First-principles data

Q: What does r²SCAN+U give for Co₂F₃O (Imma)?
A: The slope of Eg versus pressure is -23.5 meV/GPa, the calculated band-gap deformation potential dE_g/d ln V is 2.96 eV, the calculated hydrostatic deformation potential of the lowest direct gap (dE/d ln V) is 3.60 eV, the logarithmic volume derivative of the magnetic moment is 0.26 and the B is 126 GPa.

Task: estimate the r²SCAN+rVV10 result for Ba4Fe2S4I5 (I4/m).
Answer: slope of Eg versus pressure -60.6 meV/GPa, calculated band-gap deformation potential dE_g/d ln V 1.89 eV, calculated hydrostatic deformation potential of the lowest direct gap (dE/d ln V) 2.04 eV, logarithmic volume derivative of the magnetic moment 0.14 and B 31.1 GPa